DFT (r2SCAN) gives amorphous Ti0.6Si0.4O2 on GaN (remark: a learned potential made the glass) a density ρ of the insulating film of 2.701 g/cm^3 and an optical dielectric constant of the insulator of 3.243.
DFT (r2SCAN) predicts that an amorphous Zr₀.₉Al₀.₁O₁.₉₅/monolayer WSe₂ gate stack (remark: a learned potential made the glass; this method failed its lab check) has a density ρ of the insulating film of 5.057 g/cm^3 and an optical dielectric constant of the insulator of 4.309.
DFT (r2SCAN) gives amorphous Si0.8Nb0.2O2.1 on GaN (remark: a learned potential made the glass) a density ρ of the insulating film of 2.675 g/cm^3 and an optical dielectric constant of the insulator of 2.501.
DFT (r2SCAN) gives an amorphous Ta₀.₆Al₀.₄O₂.₁/4H-SiC gate stack (remark: a learned potential made the glass) a density ρ of the insulating film of 5.587 g/cm^3 and an optical dielectric constant of the insulator of 3.299.
DFT (r2SCAN) predicts that an amorphous Ga₀.₆Lu₀.₄O₁.₅/4H-SiC gate stack (remark: a learned potential made the glass) has a density ρ of the insulating film of 6.918 g/cm^3 and an optical dielectric constant of the insulator of 3.528.
DFT (r2SCAN) predicts that amorphous B2Hf2O7 on SiGe3 (remark: a learned potential made the glass; this method failed its lab check) has a density ρ of the insulating film of 5.603 g/cm^3 and an optical dielectric constant of the insulator of 3.046.
DFT (r2SCAN) predicts that amorphous Er0.6La0.4O1.5 on 4H-SiC (remark: a learned potential made the glass) has a density ρ of the insulating film of 7.516 g/cm^3 and an optical dielectric constant of the insulator of 3.934.
DFT (r2SCAN) gives an amorphous Hf₀.₈Zr₀.₂O₂/Si gate stack (remark: a learned potential made the glass; this method failed its lab check) a density ρ of the insulating film of 8.292 g/cm^3 and an optical dielectric constant of the insulator of 4.254.
DFT (r2SCAN) predicts that an amorphous AlPO₄/InGaAs₂ gate stack (remark: a learned potential made the glass; this method failed its lab check) has a density ρ of the insulating film of 2.137 g/cm^3 and an optical dielectric constant of the insulator of 2.068.
DFT (r2SCAN) gives an amorphous Er₂Zr₂O₇/GaN gate stack (remark: a learned potential made the glass) a density ρ of the insulating film of 6.945 g/cm^3 and an optical dielectric constant of the insulator of 4.091.
DFT (r2SCAN) predicts that an amorphous Be₀.₇Si₀.₃O₁.₃/GaN gate stack (remark: a learned potential made the glass) has a density ρ of the insulating film of 2.30 g/cm^3 and an optical dielectric constant of the insulator of 2.39.
DFT (r2SCAN) predicts that amorphous Tm0.7Sc0.3O1.5 on GaN (remark: a learned potential made the glass) has a density ρ of the insulating film of 7.638 g/cm^3 and an optical dielectric constant of the insulator of 3.918.